DFT results

Formula; Symmetry; Functional; Result
Co1 Li2 O4 Sn1; No. 10; r²SCAN+U shifted to the HSE06 gap; "refractive index at 589 nm normal to the bc plane 1.88; refractive index nc at 589 nm 1.95; refractive index along the b axis at 589 nm 1.96"
Ba2 Ga1 Li1 O4; No. 11; r²SCAN shifted to the HSE06 gap; "refractive index along the b axis at 589 nm 1.85; 589 nm refractive index along an indicatrix axis inclined at 37° to a 1.90; refractive index at 589 nm at 18° to the c axis 1.92"